First-principles data

* tetragonal BiPtScO6 (space group #102): r2SCAN average Bader charge of Bi 2.57 e, average Bader charge of Pt 1.76 e, average Bader charge of Sc 2.15 e, average Bader charge of O -1.08 e
* tetragonal Sr8AgBi5 (space group #82): r²SCAN+rVV10 average Bader charge of Sr 1.36 e, average Bader charge of Ag -1.02 e, average Bader charge of Bi -1.97 e